crystal  space group  system  method  result
BiU3N4  P4/mmm  -  r2SCAN  ρλ product along the least favorable axis 288 ×10⁻¹⁶ Ω m²; spin polarization of the current 76 %
monoclinic LaCuMgTe3  P2_1/m  -  r²SCAN+rVV10  V_zz(La) -5.73 ×10²¹ V/m²; quadrupole asymmetry parameter for lanthanum 0.67; size of the La NMR quadrupolar coupling C_Q 28.6 MHz; highest La NQR frequency 5.83 MHz; V_zz(Cu) 1.18 ×10²¹ V/m²; quadrupole asymmetry parameter for copper 0.07
tetragonal ZnGa2SiAs4  I-42m  (1 0 1) facet, terminated by half a plane of Zn, with As beneath  r2SCAN  out-of-plane displacement of outer zinc atoms (positive away from the slab centre) -0.84 Å
monoclinic Ra2Cu2ThSe5  C2/m  -  r²SCAN+rVV10  Se 4p-band center vs. VBM (occupied states) -2.77 eV